- In2Se3 (Cc), (010) face, In-terminated, with Se beneath, from the bulk band edges: r²SCAN+rVV10 E_vac − E_VBM 6.36 eV
- Ag3F8 (P21/c), (010) face, F-terminated, with Ag and F beneath, from the bulk band edges: r²SCAN E_vac − E_VBM 9.61 eV
- Ta5Nb3O12 (R-3), (01-12) face: r²SCAN E_vac − E_VBM 4.38 eV
- ZnIr2S4 (Fd-3m), (100) face, terminated by half a layer of Zn, with 2 S beneath, from the bulk band edges: r²SCAN E_vac − E_VBM 5.31 eV
- LaOBr (P4/nmm), (001) face: r²SCAN E_vac − E_VBM 7.42 eV
- cubic perovskite CsSrF3, (100) face, CsF-terminated, with SrF2 beneath, from the bulk band edges: HSE E_vac − E_VBM 8.37 eV
- KBr3 (P-1), (001) surface, 14.0 Å film: r²SCAN E_vac − E_VBM 6.43 eV
- LaZnAsO (R-3m), (0001) face, Zn-terminated, with As beneath, from the bulk band edges: r²SCAN E_vac − E_VBM 4.61 eV
- SrZrGeO5 (C2/c), (100) surface: r²SCAN E_vac − E_VBM 6.39 eV
- Ba2In5P5 (Pnma), (001) face, Ba2InP-terminated, with InP, In and P beneath, from the bulk band edges: r²SCAN+rVV10 E_vac − E_VBM 3.05 eV
- GaAlSe3 (Cmc21), sheet, 1L: rVV10 E_vac − E_VBM 6.19 eV
- Mg2NbN3 (C2/c), (20-1) face: r²SCAN E_vac − E_VBM 5.03 eV
- Rb3Sc(BO3)2 (Fd-3m), (111) face: r²SCAN E_vac − E_VBM 2.00 eV
- Cu2SiS2Se (Imm2), (010) face, 5.5 Å slab: mBEEF E_vac − E_VBM 5.03 eV
- KEuPdO3 (C2/m), (100) face, O-terminated, with EuO beneath, from the bulk band edges: r²SCAN E_vac − E_VBM 3.24 eV
- InAl2N3 (Cmc21), (110) face, InAlN-terminated, with N beneath, from the bulk band edges: HSE E_vac − E_VBM 6.27 eV